Ca6La6ScGa6Al6Hf6SbO48 (space group P1); DFT (r2SCAN); volume of the unit cell 1034 Å³; number of atoms in the cell 80
beta-GaAlO3; MACE-MPA-0 (machine-learned potential); volume of the unit cell 207.9 Å³; number of atoms in the cell 20; volume per atom 10.39 Å³
BiGaSe2Te (space group R3m); DFT (LDA); volume of the unit cell (hexagonal axes) 388.8 Å³; number of atoms in the cell 15; volume per atom 25.92 Å³
Cs3LiZnSe2I2 (space group I-4m2); DFT (r2SCAN); volume of the unit cell (18 atoms) 636.1 Å³; volume per atom 35.34 Å³
InGaSe3 (space group P63/mmc); PET-OMAD-S (machine-learned potential); volume of the unit cell (Z = 2) 245.9 Å³
KInSe2 (space group I4/mcm); DFT (r2SCAN); volume of the unit cell (16 atoms) 461.0 Å³
palladium(II,IV) fluoride (PdF3) (space group R-3c); optB88-vdW; volume of the unit cell (hexagonal axes) 306.2 Å³; number of formula units Z 6
TiCd2 (space group P-3m1); DFT (PBEsol); volume of the unit cell 56.67 Å³; number of atoms in the cell 3; volume per atom 18.89 Å³
SnGeSi14 (space group P-42m); DFT (PBE); volume of the unit cell (16 atoms) 343.4 Å³
Ca6Cu6BiSbP4 (space group Amm2); r2SCANh; volume of the unit cell (Z = 2) 744.8 Å³
barium disilicate (BaSi2O5) (space group P21/c); DFT (r2SCAN); volume of the unit cell 468.2 Å³; number of formula units Z 4; volume per atom 14.63 Å³
Ti3AuN (space group Pm-3m); DFT (r2SCAN); volume of the unit cell 69.75 Å³; number of atoms in the cell 5
beta-NiGa; vdW-DF3-opt2; volume of the unit cell (2 atoms) 24.36 Å³
CaCu2Al2 (space group P4/nmm); DFT (PBEsol); volume of the unit cell (10 atoms) 176.1 Å³; volume per atom 17.61 Å³
Ge9SnSi2 (space group Cm); DFT (PBEsol); volume of the unit cell 558.0 Å³; number of atoms in the cell 24
Li5VOF5 (space group C2/m); r2SCAN+U; volume of the unit cell 209.0 Å³; number of formula units Z 2
rhodium metal (Rh) (space group Fm-3m); DFT (PBEsol); volume of the unit cell 54.01 Å³; number of atoms in the cell 4
wurtzite indium(III) phosphide; DFT (PBEsol); volume of the unit cell (Z = 2) 103.4 Å³
MoRu4Cu (space group I422); PET-OMat-S (machine-learned potential); volume of the unit cell 173.4 Å³; number of atoms in the cell 12; volume per atom 14.45 Å³
CsCl-type CsAu (space group Pm-3m); revPBE; volume of the unit cell 94.62 Å³; number of atoms in the cell 2; volume per atom 47.31 Å³
cubic arsenic(III) oxide; r2SCAN+rVV10; volume of the unit cell 1303 Å³; number of atoms in the cell 80
ZrPtSe2Te2 (space group Cm); SCAN+rVV10; volume of the unit cell (12 atoms) 308.0 Å³; volume per atom 25.67 Å³
ScMoGe (space group Pnma); DFT (r2SCAN); volume of the unit cell (12 atoms) 209.6 Å³
HgGa2Se2Te2 (space group C2); DFT (LDA); volume of the unit cell 388.2 Å³; number of formula units Z 2